Computed values

Mg2Sn3O8 (space group P63mc) was studied in HSE06, where its HSE06 minimum same-k energy spacing from the lowest conduction band to the next near the conduction band minimum (up to 5 eV) equals 1.67 eV.

Within HSE06, In7GaP8 (space group F-43m) is found to have a HSE06 minimum same-k energy spacing from the lowest conduction band to the next near the conduction band minimum (up to 5 eV) of 0.65 eV.